Computed values

Crystal  Symmetry  Method  Remark  Reaction energy for releasing solid Mn [eV per Mn atom]
Mn2RhPt  Pmmm  r2SCAN meta-GGA  the crystal is unstable  0.81